{"formula": "Ba2GaAsO", "sg": "P21/m", "xc": "r2SCAN+rVV10", "rms displacement of Ba along the a axis at 298 K [angstrom]": 0.130, "u_rms(Ba) along b at 298 K [angstrom]": 0.100, "298 K rms displacement ⟨u_c²⟩^(1/2) of barium atoms [angstrom]": 0.117, "rms displacement of Ga along the a axis at 298 K [angstrom]": 0.106, "u_rms(Ga) along b at 298 K [angstrom]": 0.122, "298 K rms displacement ⟨u_c²⟩^(1/2) of gallium atoms [angstrom]": 0.105}
{"formula": "Rh2MgBa3O9", "sg": "P63/mmc", "xc": "r²SCAN", "298 K rms displacement ⟨u_c²⟩^(1/2) of oxygen atoms [angstrom]": 0.090, "root-mean-square displacement of oxygen perpendicular to the c axis at 298 K [angstrom]": 0.088}
{"formula": "Hg3AsSe4Br", "sg": "P63mc", "xc": "r2SCAN+rVV10", "298 K rms displacement ⟨u_c²⟩^(1/2) of mercury atoms [angstrom]": 0.224, "root-mean-square displacement of mercury perpendicular to the c axis at 298 K [angstrom]": 0.148, "298 K rms displacement ⟨u_c²⟩^(1/2) of arsenic atoms [angstrom]": 0.137, "root-mean-square displacement of arsenic perpendicular to the c axis at 298 K [angstrom]": 0.123, "298 K rms displacement ⟨u_c²⟩^(1/2) of selenium atoms [angstrom]": 0.149, "root-mean-square displacement of selenium perpendicular to the c axis at 298 K [angstrom]": 0.123}
{"formula": "VMnO4", "sg": "Imma", "xc": "r2SCAN+U", "rms displacement of O along the a axis at 298 K [angstrom]": 0.071, "u_rms(O) along b at 298 K [angstrom]": 0.075, "298 K rms displacement ⟨u_c²⟩^(1/2) of oxygen atoms [angstrom]": 0.091}
{"formula": "aurivilliusite (Hg2OI)", "xc": "r2SCAN+rVV10", "rms displacement of I along the a axis at 298 K [angstrom]": 0.144, "u_rms(I) along b at 298 K [angstrom]": 0.168, "298 K rms displacement ⟨u_c²⟩^(1/2) of iodine atoms [angstrom]": 0.176}
{"formula": "ZrU2K3O9", "sg": "P3m1", "xc": "r2SCAN+U", "298 K rms displacement ⟨u_c²⟩^(1/2) of potassium atoms [angstrom]": 0.111, "root-mean-square displacement of potassium perpendicular to the c axis at 298 K [angstrom]": 0.110, "298 K rms displacement ⟨u_c²⟩^(1/2) of uranium atoms [angstrom]": 0.050, "root-mean-square displacement of uranium perpendicular to the c axis at 298 K [angstrom]": 0.051, "298 K rms displacement ⟨u_c²⟩^(1/2) of zirconium atoms [angstrom]": 0.058, "root-mean-square displacement of zirconium perpendicular to the c axis at 298 K [angstrom]": 0.057}
{"formula": "Sr3GaRhO6", "sg": "R-3c", "xc": "r²SCAN", "298 K rms displacement ⟨u_c²⟩^(1/2) of oxygen atoms [angstrom]": 0.089, "root-mean-square displacement of oxygen perpendicular to the c axis at 298 K [angstrom]": 0.085}
{"formula": "VLa2LiO6", "sg": "P-1", "xc": "r²SCAN", "rms displacement of V along the a axis at 298 K [angstrom]": 0.075, "u_rms(V) along b at 298 K [angstrom]": 0.075, "298 K rms displacement ⟨u_c²⟩^(1/2) of vanadium atoms [angstrom]": 0.073, "rms displacement of O along the a axis at 298 K [angstrom]": 0.093, "u_rms(O) along b at 298 K [angstrom]": 0.093, "298 K rms displacement ⟨u_c²⟩^(1/2) of oxygen atoms [angstrom]": 0.094}
{"formula": "SrAsF5", "sg": "Pbcm", "xc": "r²SCAN", "rms displacement of Sr along the a axis at 298 K [angstrom]": 0.102, "u_rms(Sr) along b at 298 K [angstrom]": 0.100, "298 K rms displacement ⟨u_c²⟩^(1/2) of strontium atoms [angstrom]": 0.098, "rms displacement of As along the a axis at 298 K [angstrom]": 0.118, "u_rms(As) along b at 298 K [angstrom]": 0.121, "298 K rms displacement ⟨u_c²⟩^(1/2) of arsenic atoms [angstrom]": 0.087}
{"formula": "1:2 ordered perovskite Nb2MgBa3O9", "xc": "r²SCAN", "298 K rms displacement ⟨u_c²⟩^(1/2) of barium atoms [angstrom]": 0.076, "root-mean-square displacement of barium perpendicular to the c axis at 298 K [angstrom]": 0.077, "298 K rms displacement ⟨u_c²⟩^(1/2) of magnesium atoms [angstrom]": 0.072, "root-mean-square displacement of magnesium perpendicular to the c axis at 298 K [angstrom]": 0.071, "298 K rms displacement ⟨u_c²⟩^(1/2) of niobium atoms [angstrom]": 0.054, "root-mean-square displacement of niobium perpendicular to the c axis at 298 K [angstrom]": 0.057}
{"formula": "Sr2Ti4O9F2", "sg": "C2/m", "xc": "r²SCAN", "rms displacement of O along the a axis at 298 K [angstrom]": 0.093, "u_rms(O) along b at 298 K [angstrom]": 0.093, "298 K rms displacement ⟨u_c²⟩^(1/2) of oxygen atoms [angstrom]": 0.097, "rms displacement of F along the a axis at 298 K [angstrom]": 0.109, "u_rms(F) along b at 298 K [angstrom]": 0.094, "298 K rms displacement ⟨u_c²⟩^(1/2) of fluorine atoms [angstrom]": 0.097}
{"formula": "ThSnI6", "sg": "P-31c", "xc": "r2SCAN+rVV10", "298 K rms displacement ⟨u_c²⟩^(1/2) of thorium atoms [angstrom]": 0.131, "root-mean-square displacement of thorium perpendicular to the c axis at 298 K [angstrom]": 0.135, "298 K rms displacement ⟨u_c²⟩^(1/2) of tin atoms [angstrom]": 0.162, "root-mean-square displacement of tin perpendicular to the c axis at 298 K [angstrom]": 0.163, "298 K rms displacement ⟨u_c²⟩^(1/2) of iodine atoms [angstrom]": 0.188, "root-mean-square displacement of iodine perpendicular to the c axis at 298 K [angstrom]": 0.173}
{"formula": "Re2LuBa4O12", "sg": "R-3m", "xc": "r²SCAN", "298 K rms displacement ⟨u_c²⟩^(1/2) of barium atoms [angstrom]": 0.091, "root-mean-square displacement of barium perpendicular to the c axis at 298 K [angstrom]": 0.087, "298 K rms displacement ⟨u_c²⟩^(1/2) of lutetium atoms [angstrom]": 0.061, "root-mean-square displacement of lutetium perpendicular to the c axis at 298 K [angstrom]": 0.060, "298 K rms displacement ⟨u_c²⟩^(1/2) of rhenium atoms [angstrom]": 0.059, "root-mean-square displacement of rhenium perpendicular to the c axis at 298 K [angstrom]": 0.058}
{"formula": "Co5Ga3", "sg": "Cmmm", "xc": "r²SCAN", "rms displacement of Co along the a axis at 298 K [angstrom]": 0.069, "u_rms(Co) along b at 298 K [angstrom]": 0.069, "298 K rms displacement ⟨u_c²⟩^(1/2) of cobalt atoms [angstrom]": 0.068, "rms displacement of Ga along the a axis at 298 K [angstrom]": 0.067, "u_rms(Ga) along b at 298 K [angstrom]": 0.067, "298 K rms displacement ⟨u_c²⟩^(1/2) of gallium atoms [angstrom]": 0.068}
{"formula": "CuMnSnS4", "sg": "Imma", "xc": "r²SCAN", "rms displacement of Cu along the a axis at 298 K [angstrom]": 0.116, "u_rms(Cu) along b at 298 K [angstrom]": 0.106, "298 K rms displacement ⟨u_c²⟩^(1/2) of copper atoms [angstrom]": 0.111, "rms displacement of Mn along the a axis at 298 K [angstrom]": 0.089, "u_rms(Mn) along b at 298 K [angstrom]": 0.094, "298 K rms displacement ⟨u_c²⟩^(1/2) of manganese atoms [angstrom]": 0.094}
{"formula": "Al8Fe4Sc", "sg": "I4/mmm", "xc": "r²SCAN", "298 K rms displacement ⟨u_c²⟩^(1/2) of scandium atoms [angstrom]": 0.078, "root-mean-square displacement of scandium perpendicular to the c axis at 298 K [angstrom]": 0.080, "298 K rms displacement ⟨u_c²⟩^(1/2) of iron atoms [angstrom]": 0.061, "root-mean-square displacement of iron perpendicular to the c axis at 298 K [angstrom]": 0.063, "298 K rms displacement ⟨u_c²⟩^(1/2) of aluminum atoms [angstrom]": 0.077, "root-mean-square displacement of aluminum perpendicular to the c axis at 298 K [angstrom]": 0.073}
{"formula": "Ba2Sr(BO3)2", "sg": "R-3m", "xc": "r²SCAN", "298 K rms displacement ⟨u_c²⟩^(1/2) of oxygen atoms [angstrom]": 0.136, "root-mean-square displacement of oxygen perpendicular to the c axis at 298 K [angstrom]": 0.098}
{"formula": "Al4SnO7", "sg": "Pmn21", "xc": "r²SCAN", "rms displacement of Al along the a axis at 298 K [angstrom]": 0.076, "u_rms(Al) along b at 298 K [angstrom]": 0.074, "298 K rms displacement ⟨u_c²⟩^(1/2) of aluminum atoms [angstrom]": 0.080, "rms displacement of Sn along the a axis at 298 K [angstrom]": 0.088, "u_rms(Sn) along b at 298 K [angstrom]": 0.091, "298 K rms displacement ⟨u_c²⟩^(1/2) of tin atoms [angstrom]": 0.087}
{"formula": "La(CN2)Br", "sg": "P21/m", "xc": "r²SCAN", "rms displacement of La along the a axis at 298 K [angstrom]": 0.083, "u_rms(La) along b at 298 K [angstrom]": 0.076, "298 K rms displacement ⟨u_c²⟩^(1/2) of lanthanum atoms [angstrom]": 0.084, "rms displacement of C along the a axis at 298 K [angstrom]": 0.076, "u_rms(C) along b at 298 K [angstrom]": 0.091, "298 K rms displacement ⟨u_c²⟩^(1/2) of carbon atoms [angstrom]": 0.090}
{"formula": "Ruddlesden–Popper Mn2Ca3O7", "sg": "Cmc21", "xc": "r2SCAN+U", "rms displacement of O along the a axis at 298 K [angstrom]": 0.081, "u_rms(O) along b at 298 K [angstrom]": 0.079, "298 K rms displacement ⟨u_c²⟩^(1/2) of oxygen atoms [angstrom]": 0.082}
{"formula": "HgB4O7", "sg": "Pmn21", "xc": "r²SCAN", "rms displacement of Hg along the a axis at 298 K [angstrom]": 0.088, "u_rms(Hg) along b at 298 K [angstrom]": 0.093, "298 K rms displacement ⟨u_c²⟩^(1/2) of mercury atoms [angstrom]": 0.085, "rms displacement of B along the a axis at 298 K [angstrom]": 0.060, "u_rms(B) along b at 298 K [angstrom]": 0.062, "298 K rms displacement ⟨u_c²⟩^(1/2) of boron atoms [angstrom]": 0.060}
{"formula": "Au2Tl2P2Se6", "sg": "C2/m", "xc": "r2SCAN+rVV10", "rms displacement of Tl along the a axis at 298 K [angstrom]": 0.202, "u_rms(Tl) along b at 298 K [angstrom]": 0.231, "298 K rms displacement ⟨u_c²⟩^(1/2) of thallium atoms [angstrom]": 0.190, "rms displacement of Au along the a axis at 298 K [angstrom]": 0.156, "u_rms(Au) along b at 298 K [angstrom]": 0.163, "298 K rms displacement ⟨u_c²⟩^(1/2) of gold atoms [angstrom]": 0.126}
{"formula": "Ba3CrNb2O9", "sg": "P-3m1", "xc": "r2SCAN+U", "298 K rms displacement ⟨u_c²⟩^(1/2) of oxygen atoms [angstrom]": 0.075, "root-mean-square displacement of oxygen perpendicular to the c axis at 298 K [angstrom]": 0.075}
{"formula": "Hg3Bi2S2Cl8", "sg": "C2/m", "xc": "r2SCAN+rVV10", "rms displacement of S along the a axis at 298 K [angstrom]": 0.137, "u_rms(S) along b at 298 K [angstrom]": 0.130, "298 K rms displacement ⟨u_c²⟩^(1/2) of sulfur atoms [angstrom]": 0.141, "rms displacement of Cl along the a axis at 298 K [angstrom]": 0.163, "u_rms(Cl) along b at 298 K [angstrom]": 0.149, "298 K rms displacement ⟨u_c²⟩^(1/2) of chlorine atoms [angstrom]": 0.165}